Simulation summary

r2SCAN+rVV10 run on W(110)/Mo-ended tungsten carbide-type MoC(0001) stack finished: work of separation (WoS) = 6.19 J/m², work of adhesion (capped at twice the metal surface energy) = 6.19 J/m², contact angle (CA) = 54 deg, interfacial separation = 2.33 angstrom